DFT results

glassy Ta₂₈.₅₇O₇₁.₄₃, substitutional cobalt on the tantalum site (Co_Ta), averaged over sites; HSE (remark: this method missed its lab check; a learned potential made the glass; only 2 of 6 sites gave a value); vertical trap level above the valence band edge for q = -4 → -3: 3.66 eV; E_CBM − ε_vert(-4→-3): 1.21 eV